Calculated properties

We ran PET-OMat-S (machine-learned potential) on NdMn2Si2 in I4/mmm, no. 139 and found that its volume of the unit cell is 164.6 Å³ and its number of atoms in the cell is 10.

When Mn2ZrF8 in C2/m, no. 12 is calculated with r2SCAN+U, the volume of the unit cell (Z = 2) is 290.8 Å³.

We ran r2SCAN on ordered Hf4.5Ti0.5In in P4/mmm, no. 123 and found that its volume of the unit cell (12 atoms) is 257.4 Å³.

When Mg2Rh5SiB2 in P4/mbm is calculated with r2SCAN, the volume of the unit cell is 247.2 Å³ and the number of formula units Z is 2.

When Pb3HgSeTe3 in Amm2, no. 38 is calculated with LDA, the volume of the unit cell is 487.0 Å³ and the number of formula units Z is 2.

We ran MACE-MPA-0 (machine-learned potential) on FeCo2Ni4 in R-3m, no. 166 and found that its volume of the unit cell (hexagonal axes) is 233.5 Å³, its number of formula units Z is 3 and its volume per atom is 11.12 Å³.

We ran PBE on sodium metagallate (NaGaO2) in P63/mmc, no. 194 and found that its volume of the unit cell is 102.5 Å³ and its number of atoms in the cell is 8.

We ran PBE+U on MnPoF6 in Fm-3m, no. 225 and found that its volume of the unit cell is 638.1 Å³ and its number of formula units Z is 4.

When Zr2Rh2BiAs in Pm, no. 6 is calculated with r2SCAN, the volume of the unit cell (Z = 4) is 487.2 Å³.

When ScCu2Al3 in P6/mmm, no. 191 is calculated with r2SCAN+SOC, the volume of the unit cell is 93.43 Å³, the number of formula units Z is 1 and the volume per atom is 15.57 Å³.

When Fe6BSiGe in P-6 is calculated with PBEsol, the volume of the unit cell (Z = 1) is 96.29 Å³.

When CoB2O4 in I-4 is calculated with r2SCAN+U, the volume of the unit cell (Z = 2) is 117.3 Å³ and the volume per atom is 8.380 Å³.

When BaTiIr6Si4 in P6/mmm, no. 191 is calculated with PBEsol, the volume of the unit cell is 195.5 Å³ and the number of formula units Z is 1.

We ran r2SCAN+U on Ba3MnRu2O9 in P-3m1, no. 164 and found that its volume of the unit cell (15 atoms) is 201.6 Å³ and its volume per atom is 13.44 Å³.

We ran optB88-vdW on gold monofluoride (AuF) in Fm-3m, no. 225 and found that its volume of the unit cell (8 atoms) is 126.9 Å³.

When ReNi5 in P-62m, no. 189 is calculated with HSE06, the volume of the unit cell is 65.98 Å³, the number of formula units Z is 1 and the volume per atom is 11.00 Å³.

When nickeline (NiAs) in P63/mmc is calculated with TPSS, the volume of the unit cell is 56.69 Å³ and the number of atoms in the cell is 4.

We ran r2SCAN on TaMnCo2 in Fm-3m and found that its volume of the unit cell is 210.7 Å³ and its number of formula units Z is 4.

We ran PBEsol on YScIn2N4 in P-42m and found that its volume of the unit cell is 125.6 Å³ and its number of formula units Z is 1.

When K2InTiI6 in P1, no. 1 is calculated with r2SCAN+U+rVV10, the volume of the unit cell is 418.1 Å³ and the number of formula units Z is 1.

When K4ThPa3O12 in Im-3m, no. 229 is calculated with r2SCAN, the volume of the unit cell is 677.2 Å³, the number of formula units Z is 2 and the volume per atom is 16.93 Å³.

We ran r2SCAN+rVV10 on Na2InAlS4 in I-4, no. 82 and found that its volume of the unit cell is 381.1 Å³ and its number of formula units Z is 2.

We ran r2SCAN+rVV10 on silver tetrachloropalladate(II) (Ag2PdCl4) in Cmce, no. 64 and found that its volume of the unit cell is 639.2 Å³ and its number of formula units Z is 4.

When PbZn4SSe4 in I-4m2, no. 119 is calculated with PBEsol, the volume of the unit cell (20 atoms) is 486.0 Å³.

When ZrTaC2 in R-3m, no. 166 is calculated with PBEsol, the volume of the unit cell (hexagonal axes, 12 atoms) is 140.9 Å³ and the volume per atom is 11.74 Å³.

When InGa2AlP4 in Cm, no. 8 is calculated with r2SCAN, the volume of the unit cell is 345.7 Å³ and the number of formula units Z is 2.

When Li7MgCu4Ge3Si in R3m, no. 160 is calculated with r2SCAN+rVV10, the volume of the unit cell (hexagonal axes) is 625.9 Å³ and the number of atoms in the cell is 48.

When Cd2Cu2SiGe in P-6m2 is calculated with vdW-DF-cx, the volume of the unit cell (6 atoms) is 102.5 Å³.

When LaCa in R-3m is calculated with MACE-MPA-0 (machine-learned potential), the volume of the unit cell (hexagonal axes, Z = 3) is 231.8 Å³ and the volume per atom is 38.63 Å³.

We ran MACE-MPA-0 (machine-learned potential) on MnFePdSi in F-43m, no. 216 and found that its volume of the unit cell is 202.7 Å³, its number of atoms in the cell is 16 and its volume per atom is 12.67 Å³.

We ran PBE on Cu4SnSiO8 in F-43m and found that its volume of the unit cell (56 atoms) is 607.5 Å³.

When ZrSnO3 in I4/m, no. 87 is calculated with r2SCAN, the volume of the unit cell is 672.4 Å³, the number of formula units Z is 8 and the volume per atom is 16.81 Å³.